Computed values

rhombohedral DyCu3S3 (R-3) | DFT-r2SCAN | principal EFG component Vzz at the Cu site: 1.49 ×10²¹ V/m² | ηQ(Cu): 0.29 | absolute value of eQV_zz/h at the copper nucleus: 7.92 MHz | Cu NQR frequency ν_NQR (highest line): 4.02 MHz | principal EFG component Vzz at the S site: 0.86 ×10²¹ V/m² | ηQ(S): 0.41